First-principles data

La₈CuGa₂ (space group C2/m, monoclinic) / DFT-r2SCAN / energy above hull (E_hull) 18 meV/atom / E_coh 4.02 eV/atom / electronic density of states at the Fermi level N(EF) 0.87 per eV per atom / γ_bare 22.7 mJ/(mol K²) / density 6.55 g cm⁻³
Ni₃Cu₁₃ (space group Im3̄m, cubic), double counting: fixed, bands: pbesol, kelvin: 600 / PBEsol+DMFT at 600 K with a fixed double counting / magnetic-ion character at the poorer band edge in DMFT, set to 0 if gapless or if a wide band determines the gap 0.00 % / electronic heat capacity coefficient by DMFT 19.0 mJ/(mol K²)
V₃Pd₄ (space group P6/mmm, hexagonal) / DFT-r2SCAN / energy above hull (E_hull) 123 meV/atom / E_coh 4.50 eV/atom / electronic density of states at the Fermi level N(EF) 0.87 per eV per atom / γ_bare 14.28 mJ/(mol K²) / density 9.75 g cm⁻³
Mg₄GeSi (space group R3̄m, rhombohedral) / DFT-r2SCAN / vibrational entropy at 50 K 7.8 J/(mol K) / vibrational entropy at 100 K 40.2 J/(mol K) / vibrational entropy at 200 K 109.8 J/(mol K) / vibrational entropy at 298 K 161.4 J/(mol K) / vibrational entropy at 600 K 261.0 J/(mol K) / vibrational entropy at 1000 K 336.6 J/(mol K)
WCo₄Al₃ (space group I4/mmm, tetragonal), at the lattice parameters of WRu₄Al₃ / PBEsol+DMFT / electronic specific heat coefficient 70.520 mJ/(mol K²)
Hf₄Fe₇Si₆ (space group Im3̄m, cubic) / DFT-r2SCAN / energy above hull (E_hull) 69 meV/atom / E_coh 5.56 eV/atom / electronic density of states at the Fermi level N(EF) 0.55 per eV per atom / γ_bare 22.1 mJ/(mol K²) / density 9.18 g cm⁻³ / DFT+SOC formation energy -0.496 eV/atom
Ba2TaN3 (space group C2/c) / DFT-r2SCAN / molar heat capacity at constant volume at 50 K 42.0 J/(mol K) / molar heat capacity at constant volume at 100 K 76.2 J/(mol K) / molar heat capacity at constant volume at 200 K 108.6 J/(mol K) / molar heat capacity at constant volume at 298 K 124.2 J/(mol K) / molar heat capacity at constant volume at 600 K 141.0 J/(mol K) / molar heat capacity at constant volume at 1000 K 146.4 J/(mol K)
La6AlSn (space group P4/mmm) / DFT-r2SCAN / energy above hull (E_hull) 19 meV/atom / E_coh 4.19 eV/atom / electronic density of states at the Fermi level N(EF) 1.22 per eV per atom / γ_bare 22.96 mJ/(mol K²) / density 6.41 g cm⁻³ / DFT+SOC formation energy -0.388 eV/atom
a-Cu-Zr-Si (18 at.% Zr and 12 at.% Si, balance Cu) / DFT-r2SCAN (remark: a learned potential made the glass) / density of states N(EF) 0.45 per eV per atom / band-structure Sommerfeld coefficient γ_band 1.3 ×10⁻⁴ k_B/K per atom
Ru₂Co₂Ni (space group P2/m, monoclinic) / PBEsol+DMFT / electronic specific heat coefficient 63.20 mJ/(mol K²)
Y₂MnAlC (space group P4/mmm, tetragonal) / DFT-r2SCAN / energy above hull (E_hull) 13 meV/atom / E_coh 4.97 eV/atom / electronic density of states at the Fermi level N(EF) 0.39 per eV per atom / γ_bare 4.55 mJ/(mol K²) / density 4.65 g cm⁻³
CuAgIrBr6 (space group R3), +1.2% biaxial strain in the (0001) plane / PBEsol+DMFT / electronic specific heat coefficient 29.115 mJ/(mol K²)
melt-quenched amorphous Se-As-Ge (31 at.% As and 13 at.% Ge, balance Se) / r2SCAN+rVV10 (remark: a learned potential made the glass) / lattice vibrational entropy at 300 K 4.85 k_B per atom / E_ZPE 27.6 meV/atom
Ca₄RuAg (space group C2/c, monoclinic) / DFT-r2SCAN / energy above hull (E_hull) 73 meV/atom / E_coh 2.96 eV/atom / electronic density of states at the Fermi level N(EF) 0.57 per eV per atom / γ_bare 8.10 mJ/(mol K²) / density 3.50 g cm⁻³
Au₂ZnSb (space group R3̄m, rhombohedral) / DFT-r2SCAN / energy above hull (E_hull) 117 meV/atom / E_coh 2.75 eV/atom / electronic density of states at the Fermi level N(EF) 0.40 per eV per atom / γ_bare 3.80 mJ/(mol K²) / density 11.97 g cm⁻³ / DFT+SOC formation energy -0.030 eV/atom
K₂AgCuCl₅ (space group Cmc2₁, orthorhombic) / r2SCAN+U+rVV10 / energy above hull (E_hull) 50 meV/atom / electronic density of states at the Fermi level N(EF) 0.40 per eV per atom / γ_bare 8.46 mJ/(mol K²) / density 3.21 g cm⁻³